formula & symmetry & functional & result \\
\hline
Ca7Mg24SnO32 & Fmmm & r2SCAN0 & cell volume V 2657 Å³; number of formula units Z 4 \\
Ba3P6N8O6 & P-3 & DFT-HSE06 & unit cell volume (23 atoms) 302.5 Å³ \\